Simulation summary

According to PET-OMAD-S+D3(BJ) (machine-learned potential), C₂₀H₁₉NO₄ in P-1 has a cell volume (Z = 2) of 806.2 Å³ and a volume per atom of 9.162 Å³.

At the SG4 level, MoW3 in Fm-3m shows a cell volume of 250.5 Å³, a number of formula units Z of 4 and a volume per atom of 15.66 Å³.

According to r2SCAN, cubic KAlO₂ has a cell volume (32 atoms) of 508.1 Å³.

According to r2SCAN, chalcopyrite AuInTe₂ has a cell volume (16 atoms) of 533.8 Å³ and a volume per atom of 33.36 Å³.

According to PBE, ilmenite-type MgGeO₃ in R-3 has a cell volume (hexagonal axes) of 309.6 Å³, a number of atoms in the cell of 30 and a volume per atom of 10.32 Å³.

At the r2SCAN level, scandium sulfide (Sc₂S₃) in C2/m shows a cell volume of 657.6 Å³, a number of formula units Z of 6 and a volume per atom of 21.92 Å³.

At the MACE-MPA-0 (machine-learned potential) level, MoFeIr₂ intermetallic in P4/mmm shows a cell volume of 55.63 Å³ and a number of atoms in the cell of 4.

According to r2SCAN, Se2 Sr1 Te1 in P-42₁m has a cell volume of 223.7 Å³ and a number of formula units Z of 2.

At the r²SCAN+rVV10 level, Cl5 F1 Ti1 Tl2 in I4mm shows a cell volume of 442.8 Å³, a number of atoms in the cell of 18 and a volume per atom of 24.60 Å³.

According to PBEsol, sodium tin phosphide (NaSnP) in P6₃mc has a cell volume of 150.5 Å³ and a number of formula units Z of 2.

According to PBE+D3(BJ), NbMoReS6 in Cm has a cell volume of 314.5 Å³, a number of atoms in the cell of 18 and a volume per atom of 17.47 Å³.

According to r²SCAN+U, NiAs-type MgO in P63/mmc has a cell volume (4 atoms) of 37.68 Å³ and a volume per atom of 9.420 Å³.

According to GFN1-xTB (tight binding), tungsten hafnium sulfide (W₃HfS₈) in P-6m2 has a cell volume (Z = 1) of 217.1 Å³.

At the BLYP level, Br6 Ge1 Pb1 Tl2 in R3 shows a cell volume (hexagonal axes) of 1256 Å³ and a number of atoms in the cell of 30.

At the r2SCAN level, Cs3AgAuI in C2/c shows a cell volume (24 atoms) of 1302 Å³.

At the PBEsol level, Ba₂Pd₂Au intermetallic in Cmce shows a cell volume (Z = 4) of 506.2 Å³.